First-principles data

Task: estimate the r²SCAN result for the samarium nickel boride SmNiB4 [#65].
Answer: electrical resistivity due to phonon scattering at 300 K in the direction of highest conductivity, calculated with r²SCAN 21.87 μΩ cm